Simulation summary

1. Cs4(O2)6Cl (#204): r2SCAN meta-GGA enthalpy of formation -0.73 eV atom⁻¹
2. Ag2Al2TeS3 (C2): HSE06 hybrid DFT computed minimum vertical gap between the valence and conduction bands 2.64 eV, computed electronic band gap Eg with SOC included 2.53 eV, computed smallest direct gap including spin–orbit coupling (SOC) 2.58 eV
3. platinum monosulfide (PtS) (#131): r2SCAN meta-GGA temperature coefficient of the conduction band edge at room temperature (fixed lattice) -0.16 meV/K, zero-point shift ΔE_CBM excluding lattice expansion -22 meV, CBM renormalization at room temperature without thermal expansion -58 meV
4. CaLaMnNbO6 (P21): r2SCAN+U modulus of rigidity (G) 65 GPa, modulus of elasticity 170 GPa
5. caesium ruthenate (Cs2RuO4) (#62): HSE06 hybrid DFT optical dielectric constant 2.88, refractive index 1.70, n_max − n_min 0.020, reflectance in the transparent region below the gap 0.067, αe 14.6 Å³ per formula unit
6. FeRh2Pt (#123): r2SCAN meta-GGA CIELAB lightness 89, a* (CIELAB colour) -2, CIE 1976 b* coordinate 2, chroma C* 2
7. Ni3Zn2As (#166): r2SCAN meta-GGA Re(ε) at 633 nm -5.8, imaginary part of the dielectric function at 633 nm 17
8. Sr2Rh3As2 (C2/m): r2SCAN meta-GGA Re(ε) at 633 nm 1.1, imaginary part of the dielectric function at 633 nm 15